Simulation summary

r2SCAN with HSE06's shift run on a-Hf₀.₅₁Zr₀.₂₃Nb₀.₁₈Si₀.₀₈O₂.₀₉ (remark: a learned potential made the glass) finished: theoretical optical band gap E_g from the Tauc plot = 4.552 eV, index of refraction at 633 nm = 2.101
r2SCAN with HSE06's shift run on amorphous silicon yttrium boron oxide (Y/(Si+Y+B) = 0.3, B/(Si+Y+B) = 0.12) (remark: a learned potential made the glass) finished: theoretical optical band gap E_g from the Tauc plot = 6.759 eV, index of refraction at 633 nm = 1.650
r2SCAN with HSE06's shift run on a-Si₀.₅₇Mg₀.₄₃OxNy (N/(N+O) = 0.27) (remark: a learned potential made the glass) finished: theoretical optical band gap E_g from the Tauc plot = 5.390 eV, index of refraction at 633 nm = 1.711
r2SCAN with HSE06's shift run on a-Al₀.₃Si₀.₂₈Ba₀.₂₂B₀.₂OxNy (N/(N+O) = 0.25) (remark: a learned potential made the glass) finished: theoretical optical band gap E_g from the Tauc plot = 4.981 eV, index of refraction at 633 nm = 1.717
r2SCAN with HSE06's shift run on a-Ge₂₆In₁₉Se₅₅ (remark: a learned potential made the glass; this method failed a lab check: Tauc gap, between like materials) finished: theoretical optical band gap E_g from the Tauc plot = 0.985 eV
r2SCAN with HSE06's shift run on a-Ag₂₄Si₂₆Te₅₀ (remark: a learned potential made the glass; this method failed a lab check: Tauc gap, between like materials) finished: theoretical optical band gap E_g from the Tauc plot = 0.536 eV
r2SCAN with HSE06's shift run on a-Ti₀.₅₃Ta₀.₃Al₀.₁₇O₂.₀₆₅ (remark: a learned potential made the glass) finished: theoretical optical band gap E_g from the Tauc plot = 4.234 eV, index of refraction at 633 nm = 2.182
r2SCAN with HSE06's shift run on a-Si₀.₇₈Zr₀.₂₂OxNy (N/(N+O) = 0.63) (remark: a learned potential made the glass) finished: theoretical optical band gap E_g from the Tauc plot = 3.508 eV, index of refraction at 633 nm = 2.067
r2SCAN with HSE06's shift run on a-Si₀.₉₄Zr₀.₀₆OxNy (N/(N+O) = 0.28) (remark: a learned potential made the glass) finished: theoretical optical band gap E_g from the Tauc plot = 4.82 eV, index of refraction at 633 nm = 1.669
r2SCAN with HSE06's shift run on a-Ti₀.₃₆Hf₀.₃₂Nb₀.₃₂O₂.₁₆ (remark: a learned potential made the glass) finished: theoretical optical band gap E_g from the Tauc plot = 4.271 eV, index of refraction at 633 nm = 2.195